Computed values

C15H14N3O2Pd (P-1) by r2SCAN+rVV10 -> volume of the conventional unit cell (70 atoms) 669.9 Å³
Mo2Cu3Ni3 (P-6m2) by PBEsol -> volume of the conventional unit cell (Z = 1) 95.86 Å³, volume per atom 11.98 Å³